With a calculation of effective masses (r²SCAN on HSE06's structure, without spin-orbit coupling), we obtain for scheelite WSrO4 a mean hole mass of 3.70 mₑ, a density-of-states mass of the electrons of 3.51 mₑ, an electron mass in the lightest direction of 2.33 mₑ, an electron mass in the heaviest direction of 9.37 mₑ, an electrons' distance to the next band at their edge of 0.36 eV and a density-of-states mass of the holes of 6.82 mₑ.